We ran r²SCAN on LiBi2InO6 [R3] and found that its unit cell volume (hexagonal axes) is 404.4 Å³, its number of atoms in the cell is 30 and its volume per atom is 13.48 Å³.
When HfZr2O6 [Immm] is calculated with GGA-PBE, the unit cell volume is 199.3 Å³, the number of formula units Z is 2 and the volume per atom is 11.07 Å³.
When In2Ga3N3Bi2 [R3m] is calculated with PET-MAD-S 1.6 (machine-learned potential), the unit cell volume (hexagonal axes) is 587.3 Å³ and the number of atoms in the cell is 30.
We ran r2SCAN+rVV10 on CsLiMn2Sb2 [P4mm] and found that its unit cell volume is 179.5 Å³, its number of formula units Z is 1 and its volume per atom is 29.92 Å³.
We ran SevenNet-0 (machine-learned potential) on monoclinic GaAlO3 and found that its unit cell volume (20 atoms) is 207.7 Å³ and its volume per atom is 10.38 Å³.
We ran vdW-DF3-opt2 on Cs2CdTiO4 [I-4] and found that its unit cell volume (16 atoms) is 320.5 Å³.
We ran GFN1-xTB (tight binding) on SnSi5 [I-4m2] and found that its unit cell volume (12 atoms) is 280.7 Å³.
We ran r²SCAN on LaRuPH [P4/nmm] and found that its unit cell volume (Z = 2) is 131.4 Å³.